DFT results

Al₃GaTe₂SeS (space group No. 156)
functional: PBE+D3(BJ)
unit cell volume (8 atoms): 211.9 Å³

Tm12Mn5Sb (space group Immm)
functional: DFT-PBE
volume of the unit cell (36 atoms): 863.3 Å³
volume per atom: 23.98 Å³

NaBiHf₂O₆ (space group No. 146)
functional: DFT-PBEsol
unit cell volume (hexagonal axes, 30 atoms): 399.0 Å³

Y₅SbBi₄ (space group No. 71)
functional: MS-PBEl
volume of the conventional unit cell (20 atoms): 622.7 Å³
volume per atom: 31.14 Å³